crystal; symmetry; theory; result
1T-CrTe2; P-3m1; r²SCAN+rVV10; conventional cell volume (Z = 1) 77.97 Å³
ZrAl3-type Pd3In; -; PET-OMat-S (machine-learned potential); unit cell volume (16 atoms) 262.9 Å³
KNa2VSe4; I-42m; r²SCAN-L; "unit cell volume 466.7 Å³; number of formula units Z 2"
NH4Br; P-43m; r²SCAN+D4; "volume of the unit cell 64.08 Å³; number of formula units Z 1"
ScAlO3; R3c; PBE; unit cell volume (hexagonal axes, 30 atoms) 300.8 Å³
W4S5Se3; P3m1; HSE06+D3(BJ); "unit-cell volume 210.6 Å³; number of formula units Z 1"
Hg4ScF5; Cmmm; rev-vdW-DF2; "conventional cell volume 388.6 Å³; number of atoms in the cell 20"
Pb3ZnSnS5; I4mm; LDA; unit cell volume (20 atoms) 460.0 Å³
Na2ZnGe5; I-42d; r2SCAN; "volume of the conventional unit cell 662.7 Å³; number of formula units Z 4"
Al3P2As; Pmn21; LDA; unit-cell volume (12 atoms) 249.9 Å³
Fe3Pt2Ni3; P-4m2; EAM (force field); "unit-cell volume 93.24 Å³; number of formula units Z 1; volume per atom 11.66 Å³"
NaB2PO6; P21; r2SCAN; "cell volume (Z = 2) 194.2 Å³; volume per atom 9.710 Å³"
Cu3Ag; I4/mmm; PBEsol; "unit-cell volume 101.7 Å³; number of formula units Z 2"
cubic perovskite PbSnO3; -; PBEsol; "unit-cell volume 67.85 Å³; number of formula units Z 1; volume per atom 13.57 Å³"
B1 LaSe; -; PW91; unit cell volume (8 atoms) 227.4 Å³
P2H4S2; C2/c; r²SCAN+D4; "cell volume 564.5 Å³; number of formula units Z 4"
VSn; P6/mmm; PBEsol; conventional cell volume (6 atoms) 115.6 Å³
W3SiN5; P-31m; r2SCAN; unit cell volume (54 atoms) 582.7 Å³
Zr2TiS4Se2; P3m1; SevenNet-l3i5+D3(BJ) (machine-learned potential); "cell volume 194.3 Å³; number of atoms in the cell 9; volume per atom 21.59 Å³"
CsICl2; R-3m; MS0; volume of the unit cell (hexagonal axes, 12 atoms) 449.2 Å³
CdMoIr2; P4/mmm; TM; "unit cell volume (Z = 1) 61.98 Å³; volume per atom 15.50 Å³"
RuMo4Ni; P3m1; r2SCAN; "volume of the unit cell 88.08 Å³; number of atoms in the cell 6"
Ti4IrAu3; P4/mmm; PBE; "volume of the conventional unit cell 134.0 Å³; number of formula units Z 1"
Si3Ge7; I-4m2; PET-OMat-S (machine-learned potential); "unit cell volume 454.6 Å³; number of formula units Z 2"